Within r²SCAN, orthorhombic YRe2SiC (Cmcm, orthorhombic) is found to have a mass per unit volume of 10.75 g/cc, an E_compound − E_competing phases of -29 meV atom⁻¹, a cohesive energy of the solid of 6.84 eV atom⁻¹ and a N(EF) of 0.43 per eV per atom. Within PBEsol, tetragonal CSi9 (I-4, tetragonal) (remark: doubtful) is found to have an average electronic part of the relative permittivity of 14.11 and an orientationally averaged refractive index in the long-wavelength limit of 3.757. Within MACE-MPA-0 (machine-learned potential), orthorhombic TiCr2NbO8 (C222, orthorhombic) is found to have a cell volume per atom of 12 Å3/atom. Within PBEsol, monoclinic Cu2AuIn4 (C2/m, monoclinic) is found to have an average of the 8 shortest interatomic distances from the Cu site of 2.691 Å.